Simulation summary

Crystal	Symmetry	Theory	Result
orthorhombic ScCoNi	Imma, orthorhombic	r2SCAN with spin–orbit coupling	orbital moments (spins along c, Co) 0.062 μB; orbital moments (spins along c, Ni) 0.018 μB; orbital moments (spins along b, Sc) -0.003 μB; orbital moments (spins along b, Co) 0.064 μB; orbital moments (spins along b, Ni) 0.014 μB
Rb2ClF6	I4/mmm	r2SCAN with spin–orbit coupling	orbital moments (spins along c, Cl) 0.000 μB; orbital moments (spins along a, Cl) -0.003 μB
orthorhombic CaMnN$_{3}$	Cmcm, orthorhombic	r2SCAN with spin–orbit coupling	orbital moments (spins along a, Mn) -0.014 μB
hexagonal Zr$_{2}$FeCo$_{3}$	P6$_{3}$/mmc, hexagonal	r2SCAN with spin–orbit coupling	orbital moments (spins along c, Fe) 0.044 μB; orbital moments (spins along c, Co) 0.070 μB; orbital moments (spins along [120], Co) 0.067 μB